Computed values

With r2SCAN+rVV10, we obtain for RbBe2InCl6 in C2/c, #15 an average Bader volume of Rb of 27.8 Å3, an average Bader volume of Be of 2.1 Å3, an average Bader volume of In of 32.5 Å3 and an average Bader volume of Cl of 35.0 Å3.
Calculations on amorphous TiO2–PbO (62 mol% TiO2, 38 mol% PbO) with r2SCAN+rVV10 (remark: a learned potential made the glass; this method failed its lab check; its conductivities tend to be low) yield an Allen–Feldman κ at 600 K of 0.788 W/m·K.